DFT results

r2SCAN meta-GGA gives monoclinic PdNb2O6 in C2/c a bulk modulus B_0 of 126 GPa.